GaSe/MoSTe van der Waals heterostructure by r2SCAN+rVV10 with HSE06 band edges → ΔEc (GaSe relative to MoSTe) -0.0540 eV
HfSe2/WTeS van der Waals heterostructure by r2SCAN+rVV10 with HSE06 band edges → ΔEc (HfSe2 relative to WTeS) -0.365 eV
WSeS/MoSSe van der Waals heterostructure by r2SCAN+rVV10 with HSE06 band edges → ΔEc (WSeS relative to MoSSe) -0.330 eV